First-principles data

We ran hybrid DFT (HSE06) on As2Se3 (arsenic triselenide) (space group No. 2) and found that its calculated smallest direct gap is 2.21 eV and its calculated energy gap including spin-orbit interaction is 1.88 eV. In the lab, As2Se3 (amorphous) shows an optical gap of 1.76 eV (298 K, Tauc gap). In the lab, As2Se3 (phase not stated) shows a smallest direct gap of 2.2 eV (single crystal, optical absorption and photoconduction).